Calculated properties

BaAl2O4 (barium monoaluminate) (P6322, #182), uniaxially strained by -0.75% along [1-100] / rigid-ion Morse (force field) (remark: without LO-TO splitting) / ω_max(Γ): 909 cm-1
SmGdV2O8 (I-4m2) / r²SCAN / electron eff. mass (ab plane): 1.3 m_e / electron effective mass along the c axis: 0.96 m_e
Mg5SSeTe3 (R3m) / BEEF-vdW / heat of formation: -1.05 eV/atom
orthorhombic gadolinium orthoaluminate / r²SCAN / Bader volume averaged over Gd sites: 13.5 Å^3 / Bader volume averaged over Al sites: 3.1 Å^3 / Bader volume averaged over O sites: 11.8 Å^3
β-gallium monosulfide (P63/mmc, #194), uniaxially strained by -1.5% along [11-20] / rev-vdW-DF2 / hole effective mass m_h* harmonically averaged over directions: 0.391 m_e / ΔE vs. the undeformed cell: 1.735 meV atom⁻¹ / σ (uniaxial, tension positive): -1.619 GPa
trirutile Bi2MgO6 (110) on a cubic GaAs (110) substrate / r2SCAN+rVV10 / W_sep: 1.96 J m-2 / minimum atom–atom distance between film and substrate: 1.78 Å / interface dipole: 2.20 eV
Tl3SnV2F9 (P-3m1, #164) / r2SCAN+U / Sn-site V_zz: -2.46 ×10²¹ V/m² / EFG asymmetry parameter η at the Sn site: 0.00 / V-site V_zz: 0.20 ×10²¹ V/m² / EFG asymmetry parameter η at the V site: 0.00 / modulus of the vanadium nuclear quadrupole coupling e²Qq/h: 0.253 MHz / maximum vanadium nuclear quadrupole resonance (NQR) frequency: 0.054 MHz
C3H9N9O (P21, #4) / r2SCAN+rVV10 / effective mass of electrons at an angle of 2° to the crystallographic a axis: 2.5 m_e / electron effective mass along b: 9.7 m_e / electron effective mass along a direction 2° from the reciprocal axis c*: 17 m_e
Zr3SeS5 (P31m, #157) / r2SCAN+rVV10 / shear elastic modulus: 25 GPa / Young's modulus: 61 GPa
fluorite-type PtSn2, Pt(4f) photoemission peak, reference: platinum, in space group 225 / r²SCAN / electron binding energy with the Fermi level taken as zero: 72.26 eV / chemical shift of the core level: 1.19 eV / initial-state contribution to the binding energy shift: 0.56 eV / screening contribution to the core-level shift: 0.62 eV
LaFeGa (C2/m) / r²SCAN / La-site V_zz: 4.33 ×10²¹ V/m² / EFG asymmetry parameter η at the La site: 0.72 / modulus of the lanthanum nuclear quadrupole coupling e²Qq/h: 21.6 MHz / maximum lanthanum nuclear quadrupole resonance (NQR) frequency: 4.37 MHz / Fe-site V_zz: 7.60 ×10²¹ V/m² / EFG asymmetry parameter η at the Fe site: 0.90
In5SnSb3Te (P1, #1) / Boltzmann equation in r2SCAN (remark: without scattering by electrons) / anisotropy factor κ_lat(max)/κ_lat(min) at room temperature from the BTE with the r2SCAN meta-GGA: 1.03 / smallest principal value of the lattice thermal conductivity tensor at room temperature from the Boltzmann transport equation with r²SCAN: 5.81 W/mK / average κ_L at room temperature (BTE, r2SCAN): 5.91 W/mK
LaBiO2Br2 (Cm, #8), spin-unpolarized / r2SCAN+rVV10 / cell volume per atom: 21.1 Å³/atom
alpha-tungstic oxide (P4/ncc, #130), uniaxially strained by -0.75% along [001] / TPSSh / energy at which optical absorption first reaches 10 per micrometre: 2.641 eV / 589 nm refractive index: 2.901 / 193 nm refractive index: 1.437 / extinction coefficient κ (λ = 193 nm): 1.773 [experimental value: unstrained WO3 (P21/c): refractive index 2.5 (single crystal, 298 K, mean of principal indices, modified Chaulnes method)]
KBaAsS4 (P21/m) / r2SCAN+rVV10 / energy separation between the two highest valence bands: 0.14 eV
BaYSi4N7 (P63mc, #186) / r2SCAN+rVV10 / bulk modulus K: 186 GPa
Ba2Pt5Ag5 (Pmmm, #47) / r²SCAN / N_5d(E_F) of Ba in states/(eV·Ba atom): 0.13 / N_5d(E_F) of Pt in states/(eV·Pt atom): 0.38 / N_4d(E_F) of Ag in states/(eV·Ag atom): 0.036
ordered Cd0.5Zn0.5S (P-4m2, #115), antisite cadmium on the zinc sublattice, growth conditions most conducive to defect formation / r2SCAN with HSE06 band edges / formation energy at the VBM for charge state 0: 0.01 eV
LiTiCoSn (F-43m, #216) / HSE06 / elastic modulus C44: 84.37 GPa / polycrystalline Poisson's ratio ν (Hill average): 0.259 / speed of sound (longitudinal, polycrystalline): 5.864 km/s / shear sound speed (polycrystalline): 3.345 km/s / Debye temperature derived from elastic moduli: 462.7 K
double perovskite Sr2InIrO6 (001) surface, terminated by 2 O over InIr, from the bulk band edges / r²SCAN / surface electron affinity (EA): 4.34 eV
ZnO (zinc(II) oxide) (P63mc, #186) / r²SCAN (remark: signs depend on the cell's orientation) / SHG coefficient d33: -24.1 pm/V / SHG coefficient d31: 11.2 pm/V
Ir2NiGe (Fmmm) / r²SCAN / λ_dip (reflectance): 450 nm / R at the reflectance dip: 55 %
C11H21AlO6 (P-1, #2) / r2SCAN + SOC / magnitude of the valence-band spin splitting: 0.00 meV / valence-band spin-splitting coefficient α: 0.00 eV Å / SOC-induced conduction-band spin splitting: 0.00 meV / conduction-band spin-splitting constant α: 0.00 eV Å
ordered W0.5Mo0.5Rh (Pmm2, #25) / r²SCAN / color coordinate L*: 81 / color coordinate a*: 0.00 / b*: -3 / C* (CIELAB color): 3
FeTiO3 (R-3c), random alloy / r2SCAN+U / cell volume per atom: 10.6 Å³/atom
Zr4IrPd (P4/mcc, #124) / r²SCAN / DOS(E_F): 1.04 per eV per atom
NbCo3 (001) surface (Pmmn, #59), film thickness 9.0 Å / PBEsol / surface energy γ: 2.75 J m-2
Li4Pa3Se8 (R-3m, #166) / r2SCAN+rVV10 / n-type DOS effective mass: 17 m_e / CB effective density of states at room temperature: 1.7e+21 cm⁻³ / ΔE to next CB (same spin): 0.01 eV / m_dh*: 20 m_e / effective DOS N_v (T = 300 K): 2.2e+21 cm⁻³ / spacing between the uppermost valence band and the next one of like spin: 0.06 eV
BaMgO2 (P4/nmm, #129) / r²SCAN / Ba-site V_zz: 6.01 ×10²¹ V/m² / EFG asymmetry parameter η at the Ba site: 0.00 / modulus of the barium nuclear quadrupole coupling e²Qq/h: 34.3 MHz / maximum barium nuclear quadrupole resonance (NQR) frequency: 17.1 MHz / Mg-site V_zz: 0.95 ×10²¹ V/m² / EFG asymmetry parameter η at the Mg site: 0.00
ordered Hf0.5Zr2.5Al (Pbam, #55) / r²SCAN (remark: metallic, and in good metals electrons carry most of the heat) / B/G ratio: 1.70 / longitudinal elastic wave velocity (v_l): 5.20 km/s / transverse acoustic velocity: 2.99 km/s / average sound velocity: 3.32 km/s / T_D: 359 K / theoretical minimum κ_L: 0.82 W/mK
RuSe2 (ruthenium diselenide) (Pnnm, #58) / HSE06 / calculated band gap: 1.38 eV [experimental value: RuSe2 (pyrite, Pa-3): optical gap 1.0 eV (polycrystal)]
NaLiPr2Te4 (P2/m, #10) / r2SCAN+rVV10 / energy separation between the two highest valence bands: 0.00 eV